Calculated properties

Formula & Space group & Theory & Result \\
\hline
AgV$_{2}$O$_{10}$P$_{2}$ & P2$_{1}$/c & r2SCAN+U & volume of the conventional unit cell 721.8 Å³; number of atoms in the cell 60 \\
W4Se7Te & P3m1 & PBE+D3(BJ) & cell volume V 244.5 Å³; number of formula units Z 1 \\
MgRhSn intermetallic & P$\bar{6}$2m & DFT-r2SCAN & unit cell volume (Z = 3) 162.2 Å³ \\
PbSnS2 & P63mc & r2SCAN+rVV10 & volume of the conventional unit cell (8 atoms) 240.5 Å³ \\
zinc cadmium telluride (ZnCd$_{3}$Te$_{4}$) & Pmm2 & DFT-PBEsol & unit cell volume 259.9 Å³; number of formula units Z 1 \\
gallium aluminum indium nitride (Ga$_{3}$AlIn$_{2}$N$_{6}$) & P31m & SevenNet-0+D3(BJ) (machine-learned potential) & unit cell volume (Z = 1) 151.5 Å³ \\
Co$_{2}$AgCuAl$_{6}$ intermetallic & P3m1 & DFT-r2SCAN & volume of the unit cell 146.2 Å³; number of atoms in the cell 10 \\
BiSH & P4/nmm & PBE+D3 & unit cell volume (6 atoms) 101.2 Å³; volume per atom 16.86 Å³ \\
Ta$_{4}$RuCo intermetallic & I422 & DFT-PBEsol & cell volume (Z = 2) 191.5 Å³ \\
IrTh$_{2}$H$_{3}$O$_{2}$ & I4mm & r2SCAN+rVV10 & unit-cell volume (16 atoms) 197.4 Å³; volume per atom 12.34 Å³ \\
lead europium zirconium oxide (PbEuZr$_{2}$O$_{6}$) & Imm2 & DFT-r2SCAN & unit-cell volume 279.4 Å³; number of atoms in the cell 20 \\
terbium boride (TbB$_{4}$) & P4/mbm & HSEsol & volume of the conventional unit cell 199.2 Å³; number of formula units Z 4 \\
titanium beryllium oxide (TiBe$_{3}$O) & P3 & DFT-r2SCAN & unit-cell volume (Z = 15) 714.8 Å³ \\
CsAu$_{3}$ intermetallic & P6/mmm & DFT-r2SCAN & unit cell volume 130.2 Å³; number of formula units Z 1 \\
Sr$_{2}$NO$_{6}$H$_{3}$ & P$\bar{6}$2m & r2SCAN+rVV10 & unit-cell volume 131.5 Å³; number of atoms in the cell 12; volume per atom 10.96 Å³ \\
hafnium zirconium titanium nitride (HfZr$_{2}$TiN$_{4}$) & Fmmm & MACE-MPA-0 (machine-learned potential) & conventional cell volume 736.3 Å³; number of formula units Z 8 \\
HfTa3CN3 & P3m1 & SevenNet-l3i5 (machine-learned potential) & conventional cell volume (Z = 1) 89.78 Å³; volume per atom 11.22 Å³ \\
In3Al3P3SbAs2 & Pm & DFT-r2SCAN & unit cell volume (12 atoms) 301.1 Å³; volume per atom 25.10 Å³ \\
HgZn3S4 & P-4m2 & rSCAN & unit cell volume 168.0 Å³; number of formula units Z 1 \\
CrCuAl24 & C2/m & DFT-PBE & volume of the unit cell (Z = 2) 857.0 Å³ \\
beryllium zinc telluride (BeZn$_{2}$Te$_{3}$) & P3m1 & DFT-PBEsol & unit cell volume 155.6 Å³; number of formula units Z 1 \\
VS$_{2}$IBr & P$\bar{1}$ & rev-vdW-DF2 & cell volume V 249.4 Å³; number of formula units Z 2 \\
platinum zinc nitride (Pt$_{6}$Zn$_{2}$N) & Fm$\bar{3}$m & r2SCAN+rVV10 & unit cell volume 512.9 Å³; number of atoms in the cell 36 \\
Lu$_{6}$Ni$_{3}$Zn$_{2}$ intermetallic & I4/mmm & DFT-r2SCAN & cell volume V 433.8 Å³; number of atoms in the cell 22 \\